Simulation summary

SrMnO(BO3) [Pnma, #62]; r²SCAN+U; Vzz(Sr): 7.83 ×10²¹ V/m²; EFG asymmetry (Sr): 0.43; magnitude of CQ(Sr): 57.8 MHz; position of the highest-frequency peak in the strontium NQR spectrum: 9.48 MHz; Vzz(Mn): -4.30 ×10²¹ V/m²; EFG asymmetry (Mn): 0.69
SbAs2P [Pm, #6]; r²SCAN+rVV10; Vzz(Sb): -16.1 ×10²¹ V/m²; EFG asymmetry (Sb): 0.25; magnitude of CQ(Sb): 212 MHz; position of the highest-frequency peak in the antimony NQR spectrum: 62.7 MHz; Vzz(P): -4.56 ×10²¹ V/m²; EFG asymmetry (P): 0.80
Y2Fe2B2CN [P4mm, #99]; DFT (r2SCAN); Vzz(Fe): 0.43 ×10²¹ V/m²; EFG asymmetry (Fe): 0.95; Vzz(C): -2.38 ×10²¹ V/m²; EFG asymmetry (C): 0.00; Vzz(N): -1.46 ×10²¹ V/m²; EFG asymmetry (N): 0.00
CsNO3 [Pmmn]; DFT (r2SCAN); Vzz(Cs): -4.84 ×10²¹ V/m²; EFG asymmetry (Cs): 0.76; magnitude of CQ(Cs): 0.402 MHz; position of the highest-frequency peak in the cesium NQR spectrum: 0.081 MHz; Vzz(N): -0.21 ×10²¹ V/m²; EFG asymmetry (N): 0.05